First-principles data

We ran r²SCAN on Pt₂CrSi₃ (Pmc2₁) and found that its shear modulus is 94.8 GPa, its E is 244 GPa, its ν is 0.29, its density is 10.5 g/cm^3, its inverse volume compressibility is 190 GPa and its universal anisotropy is 0.96.
We ran r2SCAN+rVV10 with HSE06 band edges on Mn on the Sr site in Sr₃Ba₃Sb₂N₂ (P6₃/mmc) (remark: further charges may be stable) and found that its charge-state transition level (+/0) under the CBM is 1.20 eV.
We ran r2SCAN and r2SCAN+rVV10 on β-AlCuCl₄ (remark: signs depend on the cell's orientation) and found that its r33^ion is -1.47 pm/V, its r23^ion is 0.97 pm/V, its r51^ion is 0.80 pm/V, its r13^ion is 0.67 pm/V and its r42^ion is 0.70 pm/V.
When ZnPb₅STe₅ (P3m1) is calculated with r2SCAN-L (remark: doubtful: it includes the strain energy of another functional's geometry), the E_form is -0.4 eV per atom.
We ran r²SCAN on In₂CuRh₃ (P4/mmm) and found that its main component V_zz of the EFG tensor at Cu is 2.32 ×10²¹ V/m², its EFG asymmetry (Cu) is 0.00, its magnitude of the Cu quadrupole coupling constant is 12.4 MHz, its highest Cu NQR frequency is 6.18 MHz, its main component V_zz of the EFG tensor at In is -1.13 ×10²¹ V/m² and its EFG asymmetry (In) is 0.00.
When Mg₄La₃Si₄ (Immm) is calculated with r²SCAN, the single-crystal elastic constant C44 is 46.6 GPa, the single-crystal elastic constant C55 is 46.7 GPa and the single-crystal elastic constant C66 is 50.8 GPa.
When a copper divacancy in Cu₂O (Pn-3m) is calculated with HSE (remark: the host may rearrange around v_Cu–v_Cu(-1)), the total magnetization for charge state q = -1 is 1 μB.
We ran r²SCAN on IrRhRuV (Pmmm) and found that its mean Bader atomic volume of vanadium is 8.8 Å3, its mean Bader atomic volume of ruthenium is 14.3 Å3, its mean Bader atomic volume of rhodium is 14.4 Å3 and its mean Bader atomic volume of iridium is 16.7 Å3.
We ran HSE on NbTaCu₆Te₈ (P-4m2) (wavelength: 270) and found that its HSE06 refractive index at 270 nm is 2.11 and its Δn at 270 nm (HSE06 bands) is 0.014.
We ran HSE on Sn on the Al site in a-Al₀.₄O₀.₆ (remark: this method failed its lab check; a learned potential made the glass) and found that its SD of the (+1/0) level above E_V over sites is 0.42 eV, its SD of the (0/-1) level above E_V over sites is 0.31 eV and its SD of the (+1/-1) level above E_V over sites is 0.26 eV.
We ran r2SCAN+rVV10 on cubic GaP(110) with a cubic NiAl(110) overlayer and found that its shortest distance across the interface is 2.22 Å and its interface dipole (ID) is 0.30 eV.
When I41/amd TiO2(112) on F-43m GaAs(110) is calculated with r2SCAN+rVV10, the interface separation energy is 0.48 J m⁻², the shortest distance across the interface is 1.86 Å and the interface dipole (ID) is 0.15 eV.
When IrRh₂Co (I4/mmm) is calculated with r²SCAN, the main component V_zz of the EFG tensor at Co is 3.26 ×10²¹ V/m², the magnitude of the Co quadrupole coupling constant is 33.1 MHz, the highest Co NQR frequency is 7.07 MHz and the main component V_zz of the EFG tensor at Rh is 0.90 ×10²¹ V/m².
When La₆AsTe₅ (C2/m) is calculated with r2SCAN+rVV10, the DOS(E_F) (with SOC) is 0.55 per eV per atom.
We ran r²SCAN on Ta₂Al₂Sr₄Li₂ON₈ (P2₁/c) and found that its shear modulus is 52.5 GPa, its E is 131 GPa, its ν is 0.25, its density is 5.35 g/cm^3, its inverse volume compressibility is 81.7 GPa and its universal anisotropy is 0.67.
We ran r2SCAN+SOC on Cd₅LiPd₂ (Cmmm) and found that its D(E) averaged from about 0.2 eV below to about 0.2 eV above E_F is 0.317 states/eV per atom.